| crystal | space group | system | functional | europium isomer shift referenced to EuF3 [mm/s] |
|---|---|---|---|---|
| EuN7RaSi4 | P63mc | 151Eu Mössbauer spectrum | r2SCAN | 2.6 |